crystal & space group & theory & result \\
\hline
KBO$_{2}$ & R-3c, no. 167 & r2SCAN+D3 & unit cell volume (hexagonal axes, Z = 18) 996.5 Å³; volume per atom 13.84 Å³ \\
Zn$_{2}$MgO$_{3}$ & P3m1, no. 156 & MACE-MPA-0 (machine-learned potential) & unit cell volume 74.13 Å³; number of formula units Z 1 \\
InSc$_{5}$N$_{6}$ & C2/m, no. 12 & MACE-MPA-0+D3(BJ) (machine-learned potential) & volume of the unit cell 273.2 Å³; number of formula units Z 2; volume per atom 11.38 Å³ \\
SnGeSi$_{2}$O$_{8}$ & Pm, no. 6 & MACE-MPA-0 (machine-learned potential) & unit-cell volume 114.6 Å³; number of formula units Z 1 \\
Cu2CdI4 & P-42m & DFT (r2SCAN) & volume of the conventional unit cell 233.9 Å³; number of atoms in the cell 7 \\
ZnHg$_{3}$Se$_{2}$Te$_{2}$ & Cm, no. 8 & MACE-MPA-0 (machine-learned potential) & volume of the conventional unit cell 512.7 Å³; number of formula units Z 2 \\
GaSc$_{4}$Te & Pnma, no. 62 & r2SCAN+rVV10 & volume of the conventional unit cell 529.0 Å³; number of atoms in the cell 24; volume per atom 22.04 Å³ \\
Hg$_{3}$Pd$_{4}$Ta$_{2}$ & C2/m, no. 12 & DFT-PBEsol & cell volume 301.1 Å³; number of formula units Z 2 \\
Fe$_{2}$LuO$_{4}$ & R-3m, no. 166 & r2SCAN+U & volume of the conventional unit cell (hexagonal axes, Z = 3) 258.3 Å³ \\
Rh$_{4}$CaKAs$_{4}$ & Cmmm, no. 65 & DFT (r2SCAN) & volume of the unit cell 394.2 Å³; number of atoms in the cell 20 \\
vacancy-ordered double perovskite Cs2SnCl6 & Fm-3m & PET-MAD-S 1.6 (machine-learned potential) & volume of the unit cell (36 atoms) 1148 Å³ \\
Fe$_{3}$Pd$_{2}$ & I4/mmm, no. 139 & SevenNet-0 (machine-learned potential) & unit cell volume (Z = 2) 125.7 Å³ \\
CrCo3Si4 & R3 & DFT-PBEsol & unit cell volume (hexagonal axes) 262.9 Å³; number of atoms in the cell 24 \\
TaHfSi$_{2}$C$_{4}$ & P3m1, no. 156 & DFT (r2SCAN) & unit cell volume 101.3 Å³; number of formula units Z 1; volume per atom 12.67 Å³ \\
MgPb$_{4}$S$_{2}$Se$_{3}$ & R-3m, no. 166 & r2SCAN+SOC & unit cell volume (hexagonal axes) 793.0 Å³; number of atoms in the cell 30 \\
BaScO3 & Pm-3m & LDA+SOC & cell volume V (Z = 1) 69.30 Å³; volume per atom 13.86 Å³ \\
NbTaSc$_{2}$O$_{8}$ & P2, no. 3 & hybrid DFT (HSE06) & unit-cell volume 139.1 Å³; number of formula units Z 1 \\
Cd$_{3}$SeTe$_{2}$ & Imm2, no. 44 & DFT (LDA) & volume of the unit cell (Z = 2) 377.5 Å³ \\
HfTaMoRu & P4mm & SevenNet-l3i5 (machine-learned potential) & unit cell volume 68.27 Å³; number of formula units Z 1; volume per atom 17.07 Å³ \\
Mg$_{4}$SSe$_{2}$Te & Pmm2, no. 25 & MS0 & unit cell volume (8 atoms) 216.6 Å³; volume per atom 27.07 Å³ \\
NaNbTeS & P63mc & DFT (r2SCAN) & cell volume (8 atoms) 171.8 Å³ \\
VMo$_{3}$Se$_{4}$Te$_{4}$ & Pm, no. 6 & r2SCAN+rVV10 & unit-cell volume 279.6 Å³; number of atoms in the cell 12; volume per atom 23.30 Å³ \\
WTeSe & Pm & PBE+D3(BJ) & unit cell volume 269.4 Å³; number of formula units Z 4; volume per atom 22.45 Å³ \\
Al$_{4}$CoCd & Pmma, no. 51 & MACE-MPA-0 (machine-learned potential) & unit cell volume (Z = 2) 197.8 Å³; volume per atom 16.48 Å³ \\
KLaTe2 & R-3m & r2SCAN+rVV10 & unit cell volume (hexagonal axes) 460.6 Å³; number of formula units Z 3 \\
AlIn$_{4}$N$_{2}$Sb$_{3}$ & R3m, no. 160 & MS1 & volume of the conventional unit cell (hexagonal axes) 760.2 Å³; number of atoms in the cell 30 \\
Mn$_{2}$F$_{5}$ & C2/c, no. 15 & r2SCAN+U+rVV10 & unit-cell volume (Z = 4) 357.0 Å³; volume per atom 12.75 Å³ \\
Sn6As2Te3Se & C2/m & r2SCAN+rVV10 & unit-cell volume (24 atoms) 665.5 Å³ \\
Zr$_{2}$Na$_{2}$O$_{5}$ & C2/c, no. 15 & DFT (r2SCAN) & cell volume V (36 atoms) 510.5 Å³ \\
O'3-NiNaO$_{2}$ & - & SevenNet-l3i5 (machine-learned potential) & volume of the conventional unit cell 81.97 Å³; number of formula units Z 2; volume per atom 10.25 Å³ \\
Al$_{2}$HgTe$_{4}$ & I-4, no. 82 & DFT (LDA) & unit cell volume (Z = 2) 427.4 Å³ \\
orthorhombic Ta$_{3}$N$_{5}$ & - & hybrid DFT (HSE06) & unit cell volume (Z = 4) 407.0 Å³ \\